Simulation summary

Cu2Al3 (P-3m1) by DFT-r2SCAN => electric field gradient V_zz at Cu 0.41 ×10²¹ V/m², (V_xx − V_yy)/V_zz at the Cu site 0.00, magnitude of the Cu quadrupole coupling constant 2.18 MHz, highest Cu NQR frequency 1.09 MHz
monoclinic Ag₂InGa₂ (No. 12) by DFT-r2SCAN => abs. cross section per particle volume (small sphere in water, 400–700 nm) 8.8 μm²/μm³, abs. cross section per particle volume (small sphere in water, 700–1350 nm) 3.3 μm²/μm³
Mg4ZnO5 (R-3m) by PET-MAD-S 1.6 (machine-learned potential) => second-order elastic constant C44 99.65 GPa, VRH Poisson's ratio 0.215, polycrystalline longitudinal elastic wave velocity v_l 8.585 km/s, polycrystalline transverse sound velocity 5.172 km/s, Debye characteristic temperature from elastic data 807.3 K
Sr2GaNbO6 (I4/m), Sr vacancy by DFT-HSE06 => (-2/0) thermodynamic transition level above the valence band edge 0.76 eV, (-2/0) thermodynamic transition level below the conduction band edge 4.20 eV